First-principles data

We ran PBE on cubic Ta3TiC4 in Pm-3m and found that its unit-cell volume is 87.96 Å³ and its number of atoms in the cell is 8.
We ran SevenNet-l3i5 (machine-learned potential) on CuSe2 in Pnnm and found that its unit-cell volume (Z = 2) is 119.5 Å³.
When tetragonal Li2TaNbO6 in I4mm is calculated with MS2, the unit-cell volume (20 atoms) is 251.9 Å³.
When orthorhombic ZrTi3Si2 in Fmm2 is calculated with r2SCAN, the unit-cell volume is 395.1 Å³ and the number of formula units Z is 4.
We ran LDA on rhombohedral Y6PO12 in R-3 and found that its unit-cell volume (hexagonal axes) is 697.6 Å³ and its number of atoms in the cell is 57.
We ran HSE06 on Rb2HfSb2O6 in R-3m and found that its unit-cell volume (hexagonal axes, Z = 3) is 615.4 Å³.
We ran r2SCAN+rVV10 on trigonal La2TeI2 in P-3m1 and found that its unit-cell volume (Z = 1) is 193.7 Å³.
We ran r2SCAN+rVV10 on rhombohedral Rb2SrMn4P4 in R-3m and found that its unit-cell volume (hexagonal axes) is 862.6 Å³ and its number of atoms in the cell is 33.